When the $\mathrm{Br_{Se}}$ defect (site 1 of 2) in Zn$_{3}$Se$_{2}$Te [No. 156] (site fraction 1/8) is calculated with LDA (remark: doubtful: it includes the strain energy of another functional's geometry), the energy of substitution is 1.0 eV.
We ran PBEsol on Pb substituting for W in WAl12 [Im-3] (1 in 4) (remark: doubtful) and found that its energy of substitution is 3.4 eV.
When the $\mathrm{Pb_{Ge}}$ defect (site 1 of 3) in Rh$_{5}$Ge$_{7}$ [No. 107] (site fraction 1/21) is calculated with PBEsol, the energy of substitution is 1.0 eV.
When Mo substituting for Si in Fe5Si3 [P63/mcm] (1 in 12) is calculated with r2SCAN (remark: doubtful: the reference from which the result counts may be unsound), the energy of substitution is 2.8 eV.
When the $\mathrm{Mn_{Sn}}$ defect in Ca$_{2}$SnO$_{4}$ (calcium orthostannate) [No. 55] (site fraction 1/8) is calculated with r2SCAN, the energy of substitution is -0.1 eV.
We ran LDA on S substituting for N in TiMoCN [P63mc] (1 in 8) (remark: doubtful: it includes the strain energy of another functional's geometry) and found that its energy of substitution is 1.2 eV.
When the $\mathrm{P_{Se}}$ defect (site 2 of 3) in ordered ZnS$_{0.4}$Se$_{0.6}$ [No. 8] (site fraction 1/9) is calculated with r2SCAN, the energy of substitution is 2.1 eV.
We ran PET-OMAD-S (machine-learned potential) on the $\mathrm{Rh_{Ti}}$ defect (3-fold site) in TiO (titanium monoxide) [No. 189] (site fraction 1/18) and found that its energy of substitution is 3.6 eV.
We ran PBEsol on the $\mathrm{Cd_{Sb}}$ defect in filled skutterudite CaFe$_{4}$Sb$_{12}$ (site fraction 1/24) and found that its energy of substitution is 1.4 eV.
When the $\mathrm{Sn_{Ge}}$ defect (4-fold site) in GeS (germanium monosulfide) [No. 38] (site fraction 1/12) is calculated with HSE06 (remark: doubtful: it includes the strain energy of another functional's geometry), the energy of substitution is -0.4 eV.
When Cu substituting for Ni in 2H-BaNiO3 [P63/mmc] (1 in 6) is calculated with HSE06 (remark: doubtful: it includes the strain energy of another functional's geometry), the energy of substitution is 3.1 eV.
We ran MACE-MPA-0 (machine-learned potential) on the $\mathrm{O_{N}}$ defect (site 1 of 4) in ordered Sc$_{0.875}$Al$_{0.125}$N [No. 47] (site fraction 1/16) and found that its energy of substitution is -3.4 eV.
When the $\mathrm{Cd_{Hf}}$ defect (6-fold site) in Hf$_{3}$Si$_{2}$ [No. 127] (site fraction 1/18) is calculated with r2SCAN, the energy of substitution is 3.1 eV.
When the $\mathrm{As_{N}}$ defect (site 6 of 7) in In$_{4}$Ga$_{3}$N$_{7}$ [No. 8] (site fraction 1/21) is calculated with PBEsol, the energy of substitution is 1.8 eV.
We ran BEEF-vdW on Ga substituting for Si in Ag2ZnSiTe4 [I-42m] (1 in 5) (remark: doubtful: it includes the strain energy of another functional's geometry) and found that its energy of substitution is -0.8 eV.
We ran PET-MAD-S 1.6 (machine-learned potential) on the $\mathrm{Cd_{In}}$ defect (site 1 of 3) in IrIn$_{6}$ [No. 123] (site fraction 1/24) and found that its energy of substitution is 0.0 eV.
We ran PBEsol on the $\mathrm{Cu_{Ag}}$ defect (6-fold site) in Ag$_{5}$Se$_{4}$ [No. 87] (site fraction 1/15) and found that its energy of substitution is -0.1 eV.
We ran N12 on the $\mathrm{Se_{P}}$ defect in a sheet of GeP (germanium phosphide) (site fraction 1/24) (remark: doubtful: it includes the strain energy of another functional's geometry) and found that its energy of substitution is 0.6 eV.
We ran AM05 on the $\mathrm{As_{Ge}}$ defect in ordered Hf$_{0.5}$Ti$_{4.5}$Ge$_{3}$ [No. 149] (site fraction 1/12) (remark: doubtful: it includes the strain energy of another functional's geometry) and found that its energy of substitution is -0.6 eV.
We ran r2SCAN+rVV10+SOC on N substituting for As (site 3 of 4) in Ga6Al2As7Sb [Pmm2] (1 in 14) (remark: doubtful: it includes the strain energy of another functional's geometry) and found that its energy of substitution is 0.8 eV.
When the $\mathrm{Ga_{Al}}$ defect (site 1 of 2) in defect chalcopyrite cadmium aluminum selenide [No. 82] (site fraction 1/10) is calculated with LDA, the energy of substitution is 0.8 eV.
When the $\mathrm{Ti_{In}}$ defect in In$_{4}$PAs$_{2}$Sb [No. 121] (site fraction 1/16) is calculated with PBEsol, the energy of substitution is 0.3 eV.
When the $\mathrm{Sb_{Al}}$ defect in D03-ordered triiron aluminide (site fraction 1/8) is calculated with SevenNet-l3i5 (machine-learned potential), the energy of substitution is 1.3 eV.
We ran r2SCAN+SOC on the $\mathrm{Hf_{La}}$ defect in SrLaRu$_{2}$Ge$_{2}$ [No. 99] (site fraction 1/4) (remark: doubtful: it includes the strain energy of another functional's geometry) and found that its energy of substitution is 1.0 eV.